## TlMoH2Br8 (space group P-1, #2)
r2SCAN+U+rVV10 results
formation energy relative to the convex hull: 92 meV atom⁻¹
mass density: 4.64 g/cm³
heat of formation with spin-orbit effects included: -0.474 eV per atom

## Y(SH)S (space group P2_1/m, #11)
r2SCAN results
formation energy relative to the convex hull: 7 meV atom⁻¹
crystal binding energy relative to isolated atoms: 4.65 eV per atom
mass density: 3.33 g/cm³

## C12H24Br2N6S3Zn (space group R3, #146)
r2SCAN+rVV10 results
formation energy relative to the convex hull: 180 meV atom⁻¹
crystal binding energy relative to isolated atoms: 4.17 eV per atom
mass density: 1.85 g/cm³

## C24H18Cl2N4O2 (space group P-1, #2)
r2SCAN+rVV10 results
formation energy relative to the convex hull: 190 meV atom⁻¹
crystal binding energy relative to isolated atoms: 5.26 eV per atom
mass density: 1.56 g/cm³

## Zn2As2O7 (space group C2/m, #12)
r2SCAN results
formation energy relative to the convex hull: 10 meV atom⁻¹
crystal binding energy relative to isolated atoms: 4.07 eV per atom
mass density: 4.99 g/cm³

## P2TeO7 (space group P-1, #2)
r2SCAN results
formation energy relative to the convex hull: 0.0 meV atom⁻¹
crystal binding energy relative to isolated atoms: 4.80 eV per atom
mass density: 3.69 g/cm³
heat of formation with spin-orbit effects included: -1.902 eV per atom
measured: P2TeO7 (phase not stated): formation enthalpy = -1925.9 kJ/mol (298 K)

## LiCePo2 (space group R-3m, #166)
r2SCAN+rVV10 results
remark: One compound that might be among its lowest competing phases, Ce10Po19 (structure by analogy, space group P4_2/n, with 58 atoms in its primitive cell), went uncalculated, so the energy above the hull may be too low
formation energy relative to the convex hull: 1 meV atom⁻¹

## Ba5Ti2N6 (space group P-1, #2)
r2SCAN results
formation energy relative to the convex hull: 0.0 meV atom⁻¹
crystal binding energy relative to isolated atoms: 4.95 eV per atom
mass density: 5.51 g/cm³